Calculated properties

Within HISS, Co₅Ga₆Ni [Cmmm] (remark: other calculations of this phase find no net moment) is found to have a total magnetic moment of 6.31 μB per formula unit.
Within GGA-PBE, LaPPd [P6₃/mmc] is found to have a net moment of 0.00 μB/formula unit.
Within r²SCAN+rVV10, Bi₂Ca [I4₁/amd] is found to have a net magnetic moment of 0.00 μB per formula unit.
Within r²SCAN, Bi2MgO4 [C2/m] is found to have a net moment per formula unit of 0.00 μB.
Within PBEsol+SOC, CoMo₂Ti₃ [P4/mmm] is found to have a magnetic moment per formula unit of 0.26 μB.
Co₂P₂Y [Fmmm] was studied in PBEsol+SOC (remark: another spin order may be lower), where its total magnetic moment equals 1.30 μB/formula unit.
Co₆GaGe [P4/mmm] was studied in r²SCAN, where its total magnetic moment per formula unit equals 9.29 μB.
Within r²SCAN+rVV10, C₄H₄N₂S₂ [P2₁/c] is found to have a total spin moment of 0.00 μB/formula unit.